Simulation summary

HSE06+D3 gives rhombohedral TiCu3Te2 (R-3m) a unit cell volume (hexagonal axes) of 319.3 Å³ and a number of formula units Z of 3.

GAM predicts that tetragonal GeBi2Te4 (I-4m2) has a volume of the unit cell (14 atoms) of 522.1 Å³.

r²SCAN+SOC predicts that tetragonal AlGa2Ta (I4/mmm) has a volume of the conventional unit cell of 123.6 Å³ and a number of atoms in the cell of 8.

GGA-PBEsol predicts that monoclinic Ti2HfN3 (C2/m) has a unit cell volume (24 atoms) of 242.0 Å³.

r2SCAN meta-GGA predicts that ErYMgS4 (Imma) has a unit cell volume of 682.6 Å³, a number of formula units Z of 4 and a volume per atom of 24.38 Å³.

r2SCAN meta-GGA gives orthorhombic Sn3Zn2Ca3 (Cmcm) a cell volume V (Z = 4) of 814.7 Å³.

rVV10 predicts that perovskite BaZrS3 (Pnma) has a cell volume of 509.6 Å³ and a number of atoms in the cell of 20.

r2SCAN meta-GGA gives orthorhombic Mo3Nb2Ti (Amm2) a unit cell volume of 197.4 Å³ and a number of atoms in the cell of 12.

GGA-PBEsol predicts that trigonal BeCdSSe (P3m1) has a unit-cell volume of 82.57 Å³ and a number of atoms in the cell of 4.

GGA-PBE predicts that high-temperature clinoenstatite (magnesium metasilicate) (C2/c) has a cell volume (Z = 8) of 445.4 Å³ and a volume per atom of 11.13 Å³.

PET-MAD-S 1.6 (machine-learned potential) gives tetragonal Ru2NbTa (P4/mmm) a unit cell volume (4 atoms) of 63.65 Å³ and a volume per atom of 15.91 Å³.

PET-OMat-S (machine-learned potential) predicts that monoclinic CuAuK2Te2 (C2/m) has a unit cell volume of 447.4 Å³, a number of formula units Z of 2 and a volume per atom of 37.28 Å³.

GGA-PBEsol gives orthorhombic SnSi3 (Cmcm) a unit-cell volume of 369.2 Å³, a number of formula units Z of 4 and a volume per atom of 23.07 Å³.

DFT-LDA gives ScCl (R-3m) a conventional cell volume (hexagonal axes) of 256.4 Å³ and a number of atoms in the cell of 12.

HSE06 hybrid DFT gives rhombohedral ZnCuAsO4 (R3) a volume of the conventional unit cell (hexagonal axes, Z = 18) of 1745 Å³.

HISS gives monoclinic Sn4CuAg2Ni (C2/m) a unit cell volume (16 atoms) of 324.3 Å³ and a volume per atom of 20.27 Å³.

r²SCAN+rVV10 gives tetragonal Cd2K3Cl7 (I4/mmm) a unit cell volume of 679.8 Å³ and a number of atoms in the cell of 24.

PET-OMat-S (machine-learned potential) predicts that V5Cr (P4/mmm) has a unit cell volume (Z = 1) of 78.49 Å³.

SevenNet-0 (machine-learned potential) predicts that cubic AlNiCo2 (Fm-3m) has a cell volume V of 180.9 Å³ and a number of atoms in the cell of 16.

MACE-MPA-0 (machine-learned potential) predicts that tetragonal CuMg7O8 (P4/mmm) has a unit cell volume of 154.5 Å³ and a number of formula units Z of 1.

PBEsol+D3 gives orthorhombic ZnBeSe2 (Pmc21) a volume of the conventional unit cell of 152.3 Å³, a number of formula units Z of 2 and a volume per atom of 19.04 Å³.

r2SCAN meta-GGA predicts that Cs2SiAs2 (Ibam) has a cell volume V of 723.2 Å³ and a number of atoms in the cell of 20.

CHGNet 0.3.0+D3(BJ) (machine-learned potential) gives wurtzite cadmium sulfide a unit-cell volume (4 atoms) of 101.2 Å³ and a volume per atom of 25.31 Å³.

GGA-PBEsol predicts that orthorhombic Au3Pd4 (Immm) has a cell volume V of 217.8 Å³, a number of atoms in the cell of 14 and a volume per atom of 15.55 Å³.